When triclinic NaFe2F6 (space group No. 1) is calculated with r2SCAN+U, the conventional cell volume is 118.3 Å³, the number of formula units Z is 1 and the volume per atom is 13.14 Å³.
We ran DFT-LDA on cubic thorium disilicide (ThSi2) (space group No. 225) and found that its unit cell volume is 300.2 Å³ and its number of atoms in the cell is 12.
We ran rSCAN on tetragonal V2WRh (space group No. 123) and found that its unit cell volume (Z = 1) is 55.94 Å³.
When rhombohedral YBi3S6 (space group No. 148) is calculated with r2SCAN+rVV10, the unit-cell volume (hexagonal axes, 60 atoms) is 1644 Å³.
We ran r²SCAN on tetragonal ZnBeSn2N4 (space group No. 82) and found that its unit cell volume (Z = 2) is 194.9 Å³.
When rhombohedral LaCd (space group No. 166) is calculated with r²SCAN, the volume of the unit cell (hexagonal axes) is 181.8 Å³ and the number of atoms in the cell is 6.
We ran GGA-PBEsol on trigonal Y3As2Bi (space group No. 164) and found that its conventional cell volume (Z = 1) is 154.5 Å³ and its volume per atom is 25.75 Å³.
We ran MACE-MPA-0 (machine-learned potential) on trigonal NbWC (space group No. 156) and found that its volume of the conventional unit cell is 39.42 Å³ and its number of atoms in the cell is 3.
When orthorhombic Ti2Fe7 (space group No. 69) is calculated with GGA-PBEsol, the unit-cell volume (Z = 4) is 426.9 Å³.
When CBr4 (space group I-42m) is calculated with rVV10, the volume of the conventional unit cell is 286.6 Å³, the number of formula units Z is 2 and the volume per atom is 28.66 Å³.
We ran r²SCAN on orthorhombic Nb2BC (space group No. 38) and found that its unit-cell volume (8 atoms) is 87.54 Å³.
When rhombohedral Nb2Ta3C5 (space group No. 160) is calculated with revPBE, the volume of the unit cell (hexagonal axes, 30 atoms) is 409.0 Å³ and the volume per atom is 13.63 Å³.
When In2GaAlSb4 (space group Cm) is calculated with PET-OMAD-S+D3(BJ) (machine-learned potential), the unit cell volume is 487.2 Å³ and the number of formula units Z is 2.
We ran r2SCAN+U on delafossite AgCoO2 (space group R-3m) and found that its volume of the unit cell (hexagonal axes, Z = 3) is 130.8 Å³.
When triclinic PtAu2ZrO5 (space group No. 2) is calculated with r²SCAN, the volume of the conventional unit cell is 911.5 Å³, the number of formula units Z is 8 and the volume per atom is 12.66 Å³.
We ran rVV10 on IrSF (space group P3m1) and found that its cell volume (Z = 1) is 47.52 Å³.